Calculated properties

r2SCAN gives RhAsSe in P213 (10 GPa) a minimum optical phonon frequency ω_min at the Γ point (imaginary modes negative) of 134.3 cm⁻¹.

r2SCAN+D3(BJ) gives gamma-Si3N4 a minimum optical phonon frequency ω_min at the Γ point (imaginary modes negative) of 322.3 cm⁻¹, an average ε∞ of 4.879, a directionally averaged long-wavelength refractive index of 2.209 and an optical birefringence (extraordinary minus ordinary) of 0.000. As measured, Si3N4 (amorphous) has an electronic permittivity of 4.2. As measured, Si3N4 (α, P31c) has a refractive index of 2.1 (single crystal).

r2SCAN predicts that Cu3Au2Sn in C2/m (biaxially strained by -3% in the (010) plane, cell otherwise fixed) has a minimum optical phonon frequency ω_min at the Γ point (imaginary modes negative) of 82.09 cm⁻¹.

PET-OMat-S (machine-learned potential) gives Al7P6Sb in R3m a minimum optical phonon frequency ω_min at the Γ point (imaginary modes negative) of 42.69 cm⁻¹.

PBEsol gives Sc2Mn2CoNi3 in Fmmm (remark: doubtful: it relaxed to a cell whose proportions differ from the given one's by over 8%) a minimum optical phonon frequency ω_min at the Γ point (imaginary modes negative) of 50.21 cm⁻¹.

PBEsol predicts that Sc3MgGa2 in P4/mmm has a minimum optical phonon frequency ω_min at the Γ point (imaginary modes negative) of 105.0 cm⁻¹.

r2SCAN gives SrTa2S5O in Cm (uniaxial [001] strain of +1%) a minimum optical phonon frequency ω_min at the Γ point (imaginary modes negative) of -46.41 cm⁻¹, an average ε∞ of 7.129 and a directionally averaged long-wavelength refractive index of 2.670.

LDA predicts that TiTe in I41md (fixed HfTe cell) has a minimum optical phonon frequency ω_min at the Γ point (imaginary modes negative) of 103.0 cm⁻¹.

HSE06 predicts that MgLa2Ag in Fm-3m has a minimum optical phonon frequency ω_min at the Γ point (imaginary modes negative) of 58.04 cm⁻¹.

PBEsol gives high-pressure clinoenstatite (MgSiO3) in C2/c (-1.5% biaxial strain parallel to (001)) a minimum optical phonon frequency ω_min at the Γ point (imaginary modes negative) of 160.3 cm⁻¹.

r2SCAN gives HfZrCo2Zn in Imm2 (+2.25% strain along the [010] axis, no transverse cell relaxation) a minimum optical phonon frequency ω_min at the Γ point (imaginary modes negative) of 121.6 cm⁻¹.

r2SCAN+D4 predicts that Fr2AgSbBr2Cl4 in I4/mmm has a minimum optical phonon frequency ω_min at the Γ point (imaginary modes negative) of 24.84 cm⁻¹, an average ε∞ of 4.480, a directionally averaged long-wavelength refractive index of 2.116 and an optical birefringence (extraordinary minus ordinary) of 0.176.

PBEsol gives CoNi3 in R-3m (+2.4% biaxial strain in the (0001) plane) a minimum optical phonon frequency ω_min at the Γ point (imaginary modes negative) of 112.2 cm⁻¹.

optB88-vdW predicts that CdLa3O in Pm-3m (uniaxial [110] strain of -1%) has a minimum optical phonon frequency ω_min at the Γ point (imaginary modes negative) of 68.31 cm⁻¹.

r2SCAN gives AgCdAsS4 in I-4 a minimum optical phonon frequency ω_min at the Γ point (imaginary modes negative) of 47.27 cm⁻¹, an average ε∞ of 6.472 and a directionally averaged long-wavelength refractive index of 2.544.

PET-OMAD-S (machine-learned potential) predicts that ordered Ga0.75Al0.25P0.25As0.75 in R3m (+2.4% biaxial strain parallel to (11-20)) has a minimum optical phonon frequency ω_min at the Γ point (imaginary modes negative) of 48.99 cm⁻¹.